Calculated properties

SrRuGe [P4/nmm, no. 129]
functional: r²SCAN+rVV10
solar absorptivity of the opaque material: 51 %
T_lum (film thickness 10 nm): 35 %
width of the photon-energy range with hyperbolic dispersion: 0.00 eV
mean imaginary dielectric constant ε₂ due to interband transitions at wavelengths of 800 to 2500 nm: 25

Cs₃Tl₂MgBr₉ [P3̄m1, no. 164]
functional: r²SCAN+rVV10
solar absorptivity of the opaque material: 83 %
T_lum (film thickness 10 nm): 82 %
width of the photon-energy range with hyperbolic dispersion: 0.00 eV
mean imaginary dielectric constant ε₂ due to interband transitions at wavelengths of 800 to 2500 nm: 4.6

SrPd₃S₄ [Pm3̄n, no. 223]
functional: r2SCAN
solar absorptivity of the opaque material: 58 %
T_lum (film thickness 10 nm): 34 %
mean imaginary dielectric constant ε₂ due to interband transitions at wavelengths of 800 to 2500 nm: 12

FePtO₄ [I4₁md, no. 109]
functional: r²SCAN+U
solar absorptivity of the opaque material: 71 %
T_lum (film thickness 10 nm): 61 %
mean imaginary dielectric constant ε₂ due to interband transitions at wavelengths of 800 to 2500 nm: 10

EuCdPb [P6₃mc, no. 186]
functional: r2SCAN
solar absorptivity of the opaque material: 45 %
T_lum (film thickness 10 nm): 12 %
width of the photon-energy range with hyperbolic dispersion: 0.00 eV
mean imaginary dielectric constant ε₂ due to interband transitions at wavelengths of 800 to 2500 nm: 19

antiperovskite Y₃InC
functional: r2SCAN
solar absorptivity of the opaque material: 55 %
T_lum (film thickness 10 nm): 28 %
mean imaginary dielectric constant ε₂ due to interband transitions at wavelengths of 800 to 2500 nm: 16

BaSrAu₂P₂ [P3̄m1, no. 164]
functional: r2SCAN
solar absorptivity of the opaque material: 62 %
T_lum (film thickness 10 nm): 33 %
width of the photon-energy range with hyperbolic dispersion: 0.00 eV
mean imaginary dielectric constant ε₂ due to interband transitions at wavelengths of 800 to 2500 nm: 8.7

CuPtAsSe₂ [Cmc2₁, no. 36]
functional: r2SCAN
solar absorptivity of the opaque material: 54 %
T_lum (film thickness 10 nm): 26 %
width of the photon-energy range with hyperbolic dispersion: 0.00 eV
mean imaginary dielectric constant ε₂ due to interband transitions at wavelengths of 800 to 2500 nm: 15

BaCuP [Cmcm, no. 63]
functional: r²SCAN+rVV10
solar absorptivity of the opaque material: 68 %
T_lum (film thickness 10 nm): 56 %
width of the photon-energy range with hyperbolic dispersion: 0.00 eV
mean imaginary dielectric constant ε₂ due to interband transitions at wavelengths of 800 to 2500 nm: 5.3

La₆BiAs₃P₂ [C2/m, no. 12]
functional: r²SCAN+rVV10
solar absorptivity of the opaque material: 65 %
T_lum (film thickness 10 nm): 47 %
width of the photon-energy range with hyperbolic dispersion: 0.00 eV
mean imaginary dielectric constant ε₂ due to interband transitions at wavelengths of 800 to 2500 nm: 9.7

Nd₂Mn₃Cu₉As₇ [P6̄, no. 174]
functional: r2SCAN
solar absorptivity of the opaque material: 49 %
T_lum (film thickness 10 nm): 20 %
width of the photon-energy range with hyperbolic dispersion: 0.00 eV
mean imaginary dielectric constant ε₂ due to interband transitions at wavelengths of 800 to 2500 nm: 18